Computed values

- InSb-IV in Cmcm, (001) surface, ending in Sb over In: r2SCAN+rVV10 tensile surface stress τ averaged over in-plane directions 2.6 N/m